Li2CuO2 (Immm) by SevenNet-0 (machine-learned potential) -> unit cell volume 101.2 Å³, number of atoms in the cell 10, volume per atom 10.12 Å³
CsRbOsO4 (I-4, no. 82) by MACE-MPA-0 (machine-learned potential) -> unit cell volume 388.6 Å³, number of atoms in the cell 14
Hf2ZrTiO8 (I-42m) by PBEsol -> unit cell volume 259.3 Å³, number of formula units Z 2
rock salt gallium telluride (Fm-3m, no. 225) by PET-OMat-S (machine-learned potential) -> unit cell volume (Z = 4) 207.8 Å³